Calculated properties

formula; symmetry; method; n-type DOS effective mass [m_0]; effective density of states for electrons at room temperature [cm^-3]; energy offset of the second conduction band from the first [eV]; hole mass [m_0]; valence band DOS mass [m_0]; effective density of states at the valence band edge at room temperature [cm^-3]
monoclinic RbH2PO4; P21/c; r2SCAN meta-GGA; 0.50; 9e+18; 1.82; 11; 8.7; 6.4e+20